Computed values

At the r²SCAN+rVV10 level, BaCuBr3 in Cc shows a net magnetic moment of 0.00 μB per formula unit.
According to r2SCAN, orthorhombic ZnSb in Pbca has a net magnetic moment of 0.00 μB per formula unit.
At the r2SCAN level, ReSSe in Imm2 shows a net magnetic moment of 0.40 μB per formula unit.
At the PBEsol level, Cl4La3NdTe4 in Fmm2 (remark: another spin order may be lower) shows a net magnetic moment of 3.00 μB per formula unit.
According to PBEsol, As2Pd2Sr in I4/mmm has a net magnetic moment of 0.00 μB per formula unit.
According to LAK, FeTaTe4 in P2/m (remark: another spin order may be lower) has a net magnetic moment of 2.65 μB per formula unit.
At the r2SCAN level, O10Ru3Ti2 in Cmmm shows a net magnetic moment of 0.05 μB per formula unit.
At the r2SCAN level, LiCa3OsO6 in R-3c (remark: in its own antiferromagnetic order) shows a net magnetic moment of 0.00 μB per formula unit.
According to vdW-DF-cx, F2GaMoO in P4/mmm (remark: doubtful) has a net magnetic moment of 0.00 μB per formula unit.
At the LDA level, full-Heusler AlCo2Cr shows a net magnetic moment of 3.0 μB per formula unit.
According to r2SCAN, CsKNiCl5 in Imm2 (remark: another spin order may be lower) has a net magnetic moment of 1.00 μB per formula unit.
According to r²SCAN+rVV10, CuF6Sr2 in Cmce (remark: the magnetic order is undecided) has a net magnetic moment of 1.00 μB per formula unit.
According to r²SCAN+rVV10, Ba5I2O9Ru2 in R3m has a net magnetic moment of 0.00 μB per formula unit.
At the r2SCAN level, N10Sc2Zr7 in R-3m shows a net magnetic moment of 0.00 μB per formula unit.
According to r2SCAN, MgZr3O in Pm-3m has a net magnetic moment of 0.00 μB per formula unit.
According to r²SCAN+U, Mn5O4F2 in C2 has a net magnetic moment of 0.00 μB per formula unit.